K5AuBr4 (space group C2/m) by GGA-PBEsol => cell volume 707.9 Å³, number of atoms in the cell 20, volume per atom 35.40 Å³
Ta2Mo3 (space group I4/mmm) by DFT-LDA => cell volume 158.8 Å³, number of atoms in the cell 10, volume per atom 15.88 Å³
BaCaTi2O6 (space group Cmcm) by MACE-MPA-0 (machine-learned potential) => cell volume 496.5 Å³, number of formula units Z 4
LiCuO2 (space group P21/c) by r2SCAN+U => cell volume 143.0 Å³, number of atoms in the cell 16, volume per atom 8.940 Å³
LaPd2Sn2 (space group C2/m) by r²SCAN => cell volume (10 atoms) 231.2 Å³, volume per atom 23.12 Å³
Ta2IrC (space group R-3m) by r²SCAN => cell volume (hexagonal axes) 166.4 Å³, number of atoms in the cell 12
Ti2VCN2 (space group P-3m1) by GGA-PBE (remark: doubtful) => cell volume 56.75 Å³, number of formula units Z 1
ZnSO4 (space group Pnma) by r²SCAN => cell volume (Z = 4) 273.6 Å³
CuZn2AlS4 (space group I-42m) by PET-OMAD-S (machine-learned potential) => cell volume (16 atoms) 298.1 Å³, volume per atom 18.63 Å³
RuS4 (space group C2/c) by DFT-LDA (remark: doubtful: it relaxed to a cell whose proportions differ from the given one's by over 8%) => cell volume 378.0 Å³, number of formula units Z 4
HfSnO4 (space group Cmmm) by r²SCAN => cell volume (12 atoms) 148.2 Å³
Rb2BaPtO4 (space group I-4m2) by r2SCAN+D3(BJ)-ATM => cell volume 294.0 Å³, number of formula units Z 2
CoGaAl (space group Cmmm) by r²SCAN => cell volume (Z = 12) 509.4 Å³
ZrV3O9 (space group Cc) by HSE => cell volume 891.8 Å³, number of atoms in the cell 52
MgLa2Y (space group P4mm) by SOGGA => cell volume (Z = 1) 121.6 Å³
HfMoTiN3 (space group Imm2) by GGA-PBEsol => cell volume 122.6 Å³, number of formula units Z 2